First-principles data

[r2SCAN] zincblende InP [F-43m], pair made of a zinc substitutional on indium and a carbon substitutional on phosphorus (remark: C_P–Zn_In(+3) has rearranged away from the named sites; C_P–Zn_In(+2) can rearrange into a lower defect; the host may rearrange around C_P–Zn_In(+2); at or just beyond a band edge in HSE06): transition level ε(3+/2+) measured from the VBM = -0.34 eV
[HSE06] pyrophyllite dehydroxylate (Al2Si4O11), aluminum self-interstitial: transition level ε(3+/2+) measured from the VBM = 1.59 eV, transition level ε(3+/2+) measured down from the CBM = 4.53 eV, transition level ε(2+/+) measured from the VBM = 1.68 eV, transition level ε(2+/+) measured down from the CBM = 4.44 eV, transition level ε(+/0) measured from the VBM = 5.10 eV, transition level ε(+/0) measured down from the CBM = 1.02 eV
[HSE06] scheelite-type NbDyO4, nitrogen substitutional on oxygen (remark: further charges may be stable; 4f levels left out): transition level ε(3+/2+) measured from the VBM = 1.83 eV, transition level ε(3+/2+) measured down from the CBM = 3.62 eV, transition level ε(2+/+) measured from the VBM = 1.86 eV, transition level ε(2+/+) measured down from the CBM = 3.59 eV, transition level ε(+/-) measured from the VBM = 1.99 eV, transition level ε(+/-) measured down from the CBM = 3.47 eV
[HSE06] WBa2O5 [Pnma], oxygen vacancy, 4a position with (x, y, z) = (0, 0, 0) (remark: further charges may be stable): transition level ε(2+/+) measured from the VBM = 3.78 eV, transition level ε(2+/+) measured down from the CBM = 0.53 eV, transition level ε(+/0) measured from the VBM = 3.91 eV, transition level ε(+/0) measured down from the CBM = 0.40 eV
[r2SCAN with HSE06 band edges] Bi2Se3O9 [P21/c], sulfur substitutional on oxygen, Wyckoff position 4e at (0.06, 0.05, 0.43) (remark: further charges may be stable): transition level ε(4+/0) measured from the VBM = 1.47 eV, transition level ε(4+/0) measured down from the CBM = 3.31 eV
[PBE0] theta-Al2O3, pair made of an oxygen vacancy and a fluorine substitutional on oxygen: transition level ε(3+/+) measured from the VBM = 3.20 eV, transition level ε(+/0) measured from the VBM = 6.15 eV, transition level ε(0/-) measured from the VBM = 6.32 eV
[HSE06] SrLaSbTe [R3m], F on Te's site: transition level ε(+/0) measured from the VBM = 0.90 eV, transition level ε(+/0) measured down from the CBM = 0.01 eV
[PBE0] alpha-quartz SiO2, pair made of a carbon substitutional on silicon and an arsenic substitutional on silicon (remark: the host may rearrange around As_Si–C_Si(-1)): transition level ε(+/-) measured from the VBM = 4.25 eV
[HSE06] OsTe2 [Pnnm], arsenic substitutional on tellurium (remark: further charges may be stable): transition level ε(+/-) measured from the VBM = 0.11 eV, transition level ε(+/-) measured down from the CBM = 1.01 eV
[r2SCAN with HSE06 band edges] HgAg2GeS4 [Pc], mercury-on-silver antisite, 2a position with (x, y, z) = (0.23, 0.32, 0.75): transition level ε(+/0) measured from the VBM = 1.52 eV, transition level ε(+/0) measured down from the CBM = 0.01 eV
[HSE06] InBiS3 [P21/m], sulfur self-interstitial (remark: further charges may be stable): transition level ε(2+/0) measured from the VBM = 0.90 eV, transition level ε(2+/0) measured down from the CBM = 1.07 eV, transition level ε(0/2-) measured from the VBM = 1.48 eV, transition level ε(0/2-) measured down from the CBM = 0.49 eV
[r2SCAN with HSE06 band edges] rutile SnO2 [P42/mnm], cobalt substitutional on tin (remark: further charges may be stable): transition level ε(+/0) measured from the VBM = 0.79 eV, transition level ε(+/0) measured down from the CBM = 2.05 eV, transition level ε(0/-) measured from the VBM = 1.99 eV, transition level ε(0/-) measured down from the CBM = 0.85 eV
[DD-RSH-CAM] Li2PtH6 [Fm-3m], interstitial Pt (remark: further charges may be stable): transition level ε(4+/3+) measured from the VBM = 1.96 eV, transition level ε(4+/3+) measured down from the CBM = 2.95 eV, transition level ε(3+/2+) measured from the VBM = 2.04 eV, transition level ε(3+/2+) measured down from the CBM = 2.87 eV, transition level ε(2+/+) measured from the VBM = 2.51 eV, transition level ε(2+/+) measured down from the CBM = 2.40 eV
[r2SCAN with HSE06 band edges] VNbO5 [Pnma], oxygen vacancy, 4a position with (x, y, z) = (0, 0, 0) (remark: further charges may be stable; The perfect crystal gains by a distortion that a defect or a carrier set off in another calculation, so it is probably unstable at 0 K, and these numbers are for the undistorted form): transition level ε(2+/+) measured from the VBM = 3.07 eV
[HSE06] GaZn2O2N [Cmc21], sulfur substitutional on nitrogen: transition level ε(+/0) measured from the VBM = 2.61 eV, transition level ε(+/0) measured down from the CBM = 0.03 eV
[HSE06] 4H-ZnS, sulfur vacancy, Wyckoff position 2b at (1/3, 2/3, 0.44): transition level ε(2+/0) measured from the VBM = 1.58 eV, transition level ε(2+/0) measured down from the CBM = 1.82 eV, transition level ε(0/-) measured from the VBM = 3.15 eV, transition level ε(0/-) measured down from the CBM = 0.26 eV, transition level ε(-/2-) measured from the VBM = 3.19 eV, transition level ε(-/2-) measured down from the CBM = 0.22 eV
[HSE06] alpha-Ge, pair made of hydrogen in an interstitial position and a substitutional tin dopant: transition level ε(+/-) measured from the VBM = 0.41 eV, transition level ε(+/-) measured down from the CBM = 0.34 eV
[HSE06] Au2Se4O11 [C2/c], lithium in an interstitial position (remark: further charges may be stable): transition level ε(+/0) measured from the VBM = 2.10 eV, transition level ε(+/0) measured down from the CBM = 0.88 eV
[HSE06] La40O60 glass, ytterbium substitutional on lanthanum, mean of the individual site values (remark: this method failed its lab check; a learned potential made the glass): transition level ε(+/0) measured from the VBM = 0.63 eV, transition level ε(+/0) measured down from the CBM = 4.13 eV, transition level ε(0/-) measured from the VBM = 4.05 eV, transition level ε(0/-) measured down from the CBM = 0.71 eV
[HSE06] IrTe6Br3 [R-3c], hydrogen in an interstitial position: transition level ε(+/-) measured from the VBM = 1.34 eV, transition level ε(+/-) measured down from the CBM = 0.32 eV
[r2SCAN with HSE06 band edges] tetragonal LaOF [P4/nmm], samarium substitutional on lanthanum (remark: 4f levels left out): transition level ε(0/-) measured from the VBM = 5.54 eV, transition level ε(0/-) measured down from the CBM = 0.83 eV
[HSE06] Ga7InN8 [Cm], magnesium substitutional on indium: transition level ε(0/-) measured from the VBM = 0.12 eV, transition level ε(0/-) measured down from the CBM = 2.57 eV
[r2SCAN with HSE06 band edges] bridgmanite (MgSiO3), silicon self-interstitial (remark: further charges may be stable): transition level ε(4+/2+) measured from the VBM = 3.25 eV, transition level ε(4+/2+) measured down from the CBM = 4.68 eV, transition level ε(2+/0) measured from the VBM = 6.16 eV, transition level ε(2+/0) measured down from the CBM = 1.77 eV
[r2SCAN with HSE06 band edges] β-Sr2SiO4, iron substitutional on strontium, Wyckoff position 4e at (0.31, 0.16, 0.08): transition level ε(2+/+) measured from the VBM = 1.01 eV, transition level ε(2+/+) measured down from the CBM = 5.33 eV, transition level ε(+/0) measured from the VBM = 2.10 eV, transition level ε(+/0) measured down from the CBM = 4.24 eV, transition level ε(0/-) measured from the VBM = 4.19 eV, transition level ε(0/-) measured down from the CBM = 2.15 eV
[HSE06] GaMg2AgS4 [I-42m], silicon substitutional on gallium (remark: further charges may be stable): transition level ε(+/-) measured from the VBM = 3.13 eV, transition level ε(+/-) measured down from the CBM = 0.14 eV
[r2SCAN with HSE06 band edges] SrCuAs [P63/mmc], Sr on Cu's site: transition level ε(+/0) measured from the VBM = 0.51 eV, transition level ε(+/0) measured down from the CBM = 0.03 eV
[r2SCAN with HSE06 band edges] hexagonal RbMgF3 [P63/mmc], F vacancy, site 6h at 0.52 0.04 0.25 (remark: further charges may be stable): transition level ε(+/0) measured from the VBM = 7.20 eV, transition level ε(+/0) measured down from the CBM = 2.10 eV, transition level ε(0/-) measured from the VBM = 8.81 eV, transition level ε(0/-) measured down from the CBM = 0.49 eV
[HSE06] Rb2NaAl6F21 [C2], V on Al's site, site 4c at 0.19 0.22 0.31 (remark: By its imaginary polar vibration the perfect crystal would distort at 0 K, and these numbers are for the undistorted form): transition level ε(2+/+) measured from the VBM = 0.49 eV, transition level ε(2+/+) measured down from the CBM = 9.07 eV, transition level ε(+/0) measured from the VBM = 3.21 eV, transition level ε(+/0) measured down from the CBM = 6.36 eV, transition level ε(0/-) measured from the VBM = 6.75 eV, transition level ε(0/-) measured down from the CBM = 2.81 eV
[HSE06] BeCd3Te4 [I-42m], tellurium vacancy: transition level ε(2+/0) measured from the VBM = 0.86 eV, transition level ε(2+/0) measured down from the CBM = 1.21 eV, transition level ε(0/2-) measured from the VBM = 1.85 eV, transition level ε(0/2-) measured down from the CBM = 0.21 eV
[HSE06] Sc4C3 [I-43d], P on C's site (remark: further charges may be stable): transition level ε(+/0) measured from the VBM = 1.01 eV, transition level ε(+/0) measured down from the CBM = 0.00 eV
[HSE06] GaAgSiSe4 [I-4], magnesium substitutional on gallium: transition level ε(0/-) measured from the VBM = 0.14 eV, transition level ε(0/-) measured down from the CBM = 2.50 eV
[HSE06] pyrite-type MgSe2, selenium vacancy (remark: further charges may be stable): transition level ε(0/2-) measured from the VBM = 2.13 eV, transition level ε(0/2-) measured down from the CBM = 0.51 eV